First-principles data

Li5MgSi2 (P-4m2, tetragonal) by anisotropic Eliashberg theory in r2SCAN -> Tc within anisotropic Migdal-Eliashberg theory at the r2SCAN level 0.0 K